First-principles data

Task: estimate the r2SCAN+U result for Bi₃FeO₇ [P2₁, #4].
Answer: heat capacity at 50 K and constant volume 52 J/(mol K), heat capacity at 100 K and constant volume 112 J/(mol K), heat capacity at 200 K and constant volume 191 J/(mol K), heat capacity at 298 K and constant volume 228 J/(mol K), heat capacity at 600 K and constant volume 261 J/(mol K) and heat capacity at 1000 K and constant volume 270 J/(mol K)

Q: What does PBEsol+DMFT give for LaPdGa₂Ge [C2, #5]?
A: The γ is 2.485 mJ/(mol K²).

Task: estimate the r2SCAN+rVV10 result for Ba₆Ge₂I₃Cl [C2/m, #12].
Answer: hull distance 42 meV/atom, cohesive energy Ec 3.76 eV/atom, DOS(EF) 0.13 per eV per atom, Sommerfeld constant without mass enhancement 3.6 mJ/(mol K²), calculated density 4.64 g/cm^3 and SOC-corrected formation energy -1.495 eV/atom

Task: estimate the r2SCAN result for SrMg [Cmcm, #63].
Answer: hull distance 78 meV/atom, cohesive energy Ec 1.76 eV/atom, DOS(EF) 1.06 per eV per atom, Sommerfeld constant without mass enhancement 5.00 mJ/(mol K²) and calculated density 2.36 g/cm^3

Q: What does r2SCAN give for La₃PtO₇ [Cmcm, #63]?
A: The hull distance is 27 meV/atom, the cohesive energy Ec is 6.15 eV/atom, the DOS(EF) is 0.40 per eV per atom, the Sommerfeld constant without mass enhancement is 10.3 mJ/(mol K²), the calculated density is 7.52 g/cm^3 and the SOC-corrected formation energy is -2.768 eV/atom.

Q: What does r2SCAN give for YB4 [P4/mbm]?
A: The mass-specific heat capacity at 300 K is 0.552 J/(g K) and the electronic part of the specific heat is 0.5 J/(mol K).

Task: estimate the r2SCAN+U result for CoAl3O6 [R3].
Answer: heat capacity at 50 K and constant volume 4 J/(mol K), heat capacity at 100 K and constant volume 28 J/(mol K), heat capacity at 200 K and constant volume 104 J/(mol K), heat capacity at 298 K and constant volume 158 J/(mol K), heat capacity at 600 K and constant volume 220 J/(mol K) and heat capacity at 1000 K and constant volume 238 J/(mol K)

Task: estimate the r2SCAN result for Y₄Al₂S [C2/m, #12].
Answer: hull distance 24 meV/atom, cohesive energy Ec 4.72 eV/atom, DOS(EF) 0.63 per eV per atom, Sommerfeld constant without mass enhancement 10.43 mJ/(mol K²) and calculated density 4.10 g/cm^3